PtS in P42/m, inner-shell 4f7/2 electrons of Pt atoms by HSE06 hybrid DFT => binding energy from the valence band top 70.31 eV
Mg2SnO4 in P4122, Mg 2p core level, reference: magnesium, in space group 194 by r2SCAN meta-GGA => binding energy from the valence band top 47.48 eV, binding energy shift -2.02 eV, initial state part of the shift -4.36 eV, screening part of the shift 2.35 eV
Al2InN3 in Cmc21, inner-shell 2p electrons of Al atoms, reference: aluminium, in space group 225 by r2SCAN meta-GGA => binding energy from the valence band top 71.20 eV, binding energy shift -1.50 eV, initial state part of the shift -3.23 eV, screening part of the shift 1.73 eV
BaCr2O8Pd in P-3, inner-shell 3d electrons of Ba atoms, reference: barium, in space group 229 by r2SCAN meta-GGA => binding energy from the valence band top 779.42 eV, binding energy shift -1.08 eV, initial state part of the shift -3.03 eV, screening part of the shift 1.95 eV
CsNaO3Sn in Cmcm, inner-shell 1s electrons of Na atoms, reference: sodium, in space group 229 by r2SCAN meta-GGA => binding energy from the valence band top 1070.44 eV, binding energy shift -1.36 eV, initial state part of the shift -3.69 eV, screening part of the shift 2.33 eV
Gd2O4Sr in Pnma, inner-shell 1s electrons of O atoms by HSE06 hybrid DFT => binding energy from the valence band top 526.01 eV
Si(CN2)2 in Pn-3m, Si 2p3/2 core level by HSE06 hybrid DFT => binding energy from the valence band top 100.97 eV
AsGeSe in Pnna, inner-shell 3d5/2 electrons of Ge atoms by HSE06 hybrid DFT => binding energy from the valence band top 28.89 eV
BaN10Si7 in Pc, inner-shell 2p electrons of Si atoms, reference: silicon, in space group 227 by r2SCAN meta-GGA => binding energy from the valence band top 99.96 eV, binding energy shift 1.17 eV, initial state part of the shift -0.38 eV, screening part of the shift 1.56 eV
Pt2Se3Tl in P-3m1, inner-shell 4f7/2 electrons of Tl atoms by HSE06 hybrid DFT => binding energy from the valence band top 116.46 eV
Ag2In2S3Te in C2, inner-shell 3d5/2 electrons of Te atoms by HSE06 hybrid DFT => binding energy from the valence band top 568.92 eV
CuO3Y in Pbcm, inner-shell 1s electrons of O atoms, reference: IrO2, in space group 136 by r2SCAN meta-GGA => binding energy from the valence band top 527.81 eV, binding energy shift -2.19 eV, initial state part of the shift -3.01 eV, screening part of the shift 0.82 eV